DFT results

Task: estimate the r2SCAN+rVV10 with HSE06 band edges result for Pbcn W2C(101) on P42/nmc HfO2(101) (remark: this method failed a lab check: a barrier's change between two metals on one substrate).
Answer: barrier height Φ$_{Bn}$ 1.97 eV and barrier height Φ$_{Bp}$ 4.34 eV

Task: estimate the LDA+SOC result for Sr$_{8}$AuP$_{5}$ [I$\bar{4}$].
Answer: calculated maximum gap around the Fermi energy 0.840 eV and calculated occupied-unoccupied gap 0.840 eV

Q: What does PBEsol give for PtCuAgSb [F-43m]?
A: The lowest q = 0 optical phonon frequency ν$_{opt}$ (minus sign if imaginary) is 88.81 cm^-1.

Q: What does r2SCAN+rVV10 give for C$_{7}$H$_{7}$IO [Pca2$_{1}$]?
A: The shortest C–H bond length is 1.08 Å, the shortest C–O bond length is 1.36 Å, the nearest-neighbour spacing d(C–C) is 1.39 Å and the shortest C–I bond length is 2.10 Å.